DFT-r2SCAN run on TaW (R-3m) finished: density = 17.21 g/cm³, cohesive energy = 7.94 eV/atom, states at Fermi level = 0.469 per eV per atom
DFT-r2SCAN run on F6Mg2Sr (Pnma) finished: density = 3.63 g/cm³, energy above competing phases = 12 meV/atom, cohesive energy = 5.12 eV/atom
DFT-r2SCAN run on AgAl4Ba3 (Pmmn) finished: density = 4.07 g/cm³
a learned potential run on a-Se-Si-As (17 at.% Si and 11 at.% As, balance Se) finished: density = 3.608 g/cm³, number density = 31.091 atoms/nm³, mean coordination = 2.455
r2SCAN+rVV10 run on Cu3Li3MgTe4 (R3m) finished: density = 5.54 g/cm³, energy above competing phases = 36 meV/atom, cohesive energy = 3.30 eV/atom
r2SCAN+rVV10 run on MoO7Sn2 (P21/c) finished: density = 6.28 g/cm³, energy above competing phases = 39 meV/atom, cohesive energy = 5.26 eV/atom
DFT-r2SCAN run on Al2WZn (I4/mmm) finished: density = 8.63 g/cm³, energy above competing phases = -17 meV/atom, cohesive energy = 4.31 eV/atom, states at Fermi level = 0.07 per eV per atom
DFT-r2SCAN run on BaO8V2Zr (P-3m1) finished: density = 3.791 g/cm³, mean distance to the nearest neighbour = 1.826 Å, lattice constant a = 5.632 Å, lattice constant c = 7.312 Å, mean distance from the Zr site to its 6 nearest neighbours = 2.078 Å
r2SCAN+U run on MgO8V4 (Pm) finished: density = 4.30 g/cm³
r2SCAN+rVV10 run on a-Se-Ga (24 at.% Ga, balance Se) (remark: a learned potential made the glass) finished: density = 4.473 g/cm³, Young's modulus = 19.632 GPa, mean coordination = 2.707, mean bond length = 2.411 Å, formation energy = -0.305 eV/atom
r2SCAN+rVV10 run on a-SiAlON (21.3 at.% Si, 20.4 at.% Al, 28.6 at.% O and 29.7 at.% N) (remark: a learned potential made the glass) finished: density = 2.950 g/cm³, Young's modulus = 174.633 GPa, mean coordination of the cations = 4.092, mean bond length = 1.772 Å, formation energy = -2.045 eV/atom
DFT-r2SCAN run on Co-Ta-Zr amorphous alloy (20 at.% Ta and 9 at.% Zr, balance Co) (remark: a learned potential made the glass) finished: density = 10.9 g/cm³
DFT-r2SCAN run on Mo2O5Si (P21/c) finished: density = 5.96 g/cm³, energy above competing phases = 55 meV/atom, cohesive energy = 6.03 eV/atom
DFT-r2SCAN run on CuHf16O48Zn15 (P1) finished: density = 8.28 g/cm³, energy above competing phases = 74 meV/atom, cohesive energy = 6.14 eV/atom
DFT-r2SCAN run on F18InSb3 (P-3c1) finished: density = 4.38 g/cm³, energy above competing phases = -23 meV/atom, cohesive energy = 3.67 eV/atom
DFT-r2SCAN run on O8Ta2TiY (P2) finished: density = 7.160 g/cm³, mean distance to the nearest neighbour = 1.965 Å, lattice constant a = 4.910 Å, lattice constant b = 5.700 Å, lattice constant c = 5.196 Å, β of the conventional cell = 91.77 °
DFT-r2SCAN run on AgTiNbO5 (P-1) finished: density = 5.01 g/cm³, energy above competing phases = 12 meV/atom, cohesive energy = 6.07 eV/atom
DFT-r2SCAN run on AuS2Sb (C2/c) finished: density = 5.80 g/cm³, energy above competing phases = 26 meV/atom, cohesive energy = 3.17 eV/atom
DFT-r2SCAN run on K3Ti2NH3OF15 (P1) finished: density = 2.51 g/cm³, energy above competing phases = 27 meV/atom, cohesive energy = 4.30 eV/atom
DFT-r2SCAN run on Fe-B-Nb amorphous alloy (13 at.% B and 10 at.% Nb, balance Fe) (remark: a learned potential made the glass) finished: density = 7.630 g/cm³, mean coordination = 12.235, mean bond length = 2.557 Å, formation energy = 0.068 eV/atom
DFT-r2SCAN run on Be3Ru (Pm-3m) finished: density = 5.63 g/cm³, energy above competing phases = 112 meV/atom, cohesive energy = 4.71 eV/atom, states at Fermi level = 0.46 per eV per atom
r2SCAN+rVV10 run on GeIn2Li4MgSe4Te4 (P-42m) finished: density = 4.39 g/cm³, cohesive energy = 3.26 eV/atom
DFT-r2SCAN run on Ca4GeNi4Si3 (R3) finished: density = 3.988 g/cm³, mean distance to the nearest neighbour = 2.451 Å, lattice constant a = 8.670 Å, lattice constant c = 10.59 Å, mean distance from the Ni site to its 3 nearest neighbours = 2.213 Å
r2SCAN+rVV10 run on amorphous hafnium lanthanum aluminum oxide (La/(Hf+La+Al) = 0.37, Al/(Hf+La+Al) = 0.26) (remark: a learned potential made the glass) finished: density = 6.781 g/cm³, Young's modulus = 109.478 GPa, mean coordination of the cations = 6.018, mean bond length = 2.218 Å, formation energy = -3.622 eV/atom
DFT-r2SCAN run on B3Li3O9Pr2 (P21/c) finished: density = 4.46 g/cm³, energy above competing phases = 1 meV/atom
DFT-r2SCAN run on AlNiPd4 (Cmmm) finished: density = 10.18 g/cm³, energy above competing phases = 6 meV/atom, cohesive energy = 4.55 eV/atom, states at Fermi level = 0.51 per eV per atom
r2SCAN+rVV10 run on a-SbTeSe3 (remark: a learned potential made the glass) finished: density = 5.22 g/cm³
r2SCAN+rVV10 run on a-Te-As-Se (22 at.% As and 12 at.% Se, balance Te) (remark: a learned potential made the glass) finished: density = 5.435 g/cm³, Young's modulus = 19.891 GPa, mean coordination = 2.367, mean bond length = 2.696 Å, formation energy = 0.097 eV/atom
r2SCAN+rVV10 run on Na2Pb3S4 (C2/m) finished: density = 5.44 g/cm³, energy above competing phases = 40 meV/atom, cohesive energy = 3.48 eV/atom
MS2 run on CaIn3 (Pm-3m) finished: density = 6.31 g/cm³, states at Fermi level = 0.43 per eV per atom
r2SCAN+U run on rubidium iron tetrafluoride (RbFeF4) (Pmmn) finished: density = 3.94 g/cm³, energy above competing phases = -10 meV/atom
DFT-r2SCAN run on Hf2Ni3V5 (P-3m1) finished: density = 9.08 g/cm³, energy above competing phases = 132 meV/atom, cohesive energy = 5.14 eV/atom, states at Fermi level = 1.14 per eV per atom